Calculated properties

According to r2SCAN, As2Ca2PPb2Sb [P1] has a cell volume V of 502.0 Å³, a number of formula units Z of 2 and a volume per atom of 31.37 Å³.